First-principles data

According to HSE06+SOC, GaAs/Al0.125Ga0.875As0.625Sb0.375 (substrate: GaAs(001)) has a barrier height for electrons going from GaAs to Al0.125Ga0.875As0.625Sb0.375 of 0.193 eV, a barrier height for holes going from GaAs to Al0.125Ga0.875As0.625Sb0.375 of -0.488 eV, a calculated band gap of GaAs of 1.30 eV and a calculated band gap of Al0.125Ga0.875As0.625Sb0.375 of 1.01 eV.
According to r²SCAN, TiZrCrMo3 (space group R3m) (remark: without LO-TO splitting) has a highest optical phonon frequency at Γ of 347 cm⁻¹.
According to r²SCAN, Ti3MoGa2C2 (space group P3m1) has an elastic stiffness C11 of 336 GPa, an elastic stiffness C12 of 79.8 GPa, an elastic stiffness C13 of 89.4 GPa, an elastic stiffness C33 of 308 GPa, an elastic stiffness C44 of 126 GPa and an elastic stiffness C14 of -3.9 GPa.
According to r²SCAN+rVV10, Rh2Se3 (space group R-3) has a net magnetic moment μ of 0.00 μB per atom.
At the r²SCAN level, Cl on O's site next to interstitial O in monoclinic ZrO2 (space group P21/c) shows an ε(+/−) − E_v of 1.34 eV and an ε(−/2−) − E_v of 4.28 eV.
At the r²SCAN level, BaSn(PO4)2 (space group P-3) (at 600 K) shows a phonon frequency at 50% of cumulative κ_lat (grain size 100 nm) of 68 cm⁻¹ and a phonon frequency at 90% of cumulative κ_lat (grain size 100 nm) of 375 cm⁻¹.
At the r²SCAN level, MnRhAs2 (space group Pmn21) shows a plasma energy of 3.35 eV, a root-mean-square Fermi velocity of 4.26 ×10⁵ m/s, a figure of merit ρ_0λ of 19.8 ×10⁻¹⁶ Ω m², a minimum plasma energy ħω_p of 3.12 eV, a maximum Drude plasma frequency of 3.62 eV and a resistivity–mean free path product along the best axis of 16.4 ×10⁻¹⁶ Ω m².
According to PET-OMat-S+D3(BJ) (machine-learned potential), CrSiTe3 (space group R-3) (uniaxial strain ∥ [1-100]: +2.4%) has a lowest zone-center optical phonon frequency (negative if imaginary) of 80.06 cm⁻¹.
At the r²SCAN+rVV10 with HSE06 band edges level, a Si substitutional on B (Si(B)) in BaB2Se4 (space group Cccm) (under the most favorable growth conditions for the defect) (remark: further charges may be stable) shows a defect formation energy ΔH_D,q (q = +1, E_F = E_V) of 0.04 eV and a defect formation energy ΔH_D,q (q = -1, E_F = E_V) of 4.46 eV.
At the HSE06 level, an In substitutional on Au (In(Au)) in Ba2AuAg3Sn4 (space group P-4m2) (1/4 substitution) shows a DOS near E_F (about ±0.4 eV) of 0.394 states/eV per atom.
At the LDA level, CsNa2AsSe4 (space group I-42m) shows an electron band mass of 0.62 m0.
According to r²SCAN, Li8N2Se (space group I41md) has an electron effective mass m_n* (density of states) of 0.36 m0, a N_C (300 K) of 5.4e+18 cm^-3, an energy separation to the next conduction band of 1.21 eV, a valence-band hole effective mass of 6.1 m0, a m_dh* of 19 m0 and an effective DOS N_v (T = 300 K) of 2e+21 cm^-3.
According to r²SCAN, RhPd4Al5 (space group P4/mmm) has a ρλ along the worst axis of 11.1 ×10⁻¹⁶ Ω m².
At the r²SCAN+rVV10 level, NbTe2 (space group P63/mmc) shows a net magnetic moment μ of 0.00 μB per atom.
At the r²SCAN+rVV10 with HSE06 band edges level, a Eu substitutional on Ag (Eu(Ag)) in Ag2BeSnSe4 (space group I-42m) (under the most favorable growth conditions for the defect) (remark: further charges may be stable) shows a defect formation energy ΔH_D,q (q = +1, E_F = E_V) of 1.01 eV.
According to PET-OMAD-S (machine-learned potential), PtGe2 (space group Fm-3m) has a K_0 of 126 GPa.
According to r²SCAN+rVV10, IrP3(110) covered by Nb4AlC3(0001) has a closest atomic contact across the interface of 2.40 angstrom and an interface dipole potential step ΔV of -0.21 eV.
According to r²SCAN+rVV10, C13H15N2O5PS (space group P-1) has a calculated band gap of 3.19 eV.
At the r²SCAN+rVV10 level, Na3AgU2Se6 (space group C2/m) shows a current spin polarisation P of 100 %.
According to r²SCAN+rVV10 with HSE06 band edges, a F substitutional on Se (F(Se)) in Mg4SnSe6 (space group Cc) (Wyckoff site 4a, x = 0.12, y = 0.27, z = 0.29) has an ε(+/−) − E_v of 1.44 eV and an E_c − ε(+/−) of 1.24 eV.
According to PBEsol+U, LaPt3Ge (space group P4mm) has a DOS near E_F (about ±0.2 eV) of 0.562 states/eV per atom.
At the r²SCAN level, spinel CuFeCr4S8 shows a dE_g/dP of -18.3 meV/GPa, a calculated band gap volume deformation potential of 1.74 eV, a calculated direct-gap volume deformation potential a_V of 0.71 eV, a d ln M/d ln V of 0.52 and a bulk modulus of 95.0 GPa.
According to r²SCAN, KCu(SO4)2 (space group P-1) has an abs(C_Q) for Cu of 89.8 MHz, a maximum copper nuclear quadrupole resonance (NQR) frequency of 44.9 MHz, an EFG tensor eigenvalue V_zz for S of -3.93 ×10²¹ V/m², a S-site field-gradient asymmetry parameter of 0.80, an abs(C_Q) for S of 6.60 MHz and a maximum sulfur nuclear quadrupole resonance (NQR) frequency of 3.63 MHz.
According to r²SCAN, CaInCrF6 (space group P312) has a lowest zone-center optical phonon frequency (negative if imaginary) of 45.44 cm⁻¹.